Calculated properties

Task: estimate the r²SCAN, from the Fermi surface result for CuCo2S4 in Fd-3m.
Answer: ⟨ħω_p⟩ 2.52 eV

Task: estimate the r²SCAN, from the Fermi surface result for MnCo3Si4 in R3, rhombohedral.
Answer: ⟨ħω_p⟩ 0.58 eV